Computed values

With r²SCAN+U, we obtain for alpha-Sr$_2$Cu(BO$_3$)$_2$ a bulk modulus K of 86 GPa.
Calculations on MgZr2Ga2 (space group P4/mbm) with r²SCAN yield a G of 69.5 GPa, a tensile modulus of 171 GPa, a ν of 0.23, a density ρ of 5.96 g/cm³, a hydrostatic bulk modulus of 105 GPa and a universal anisotropy index A^U of 1.7.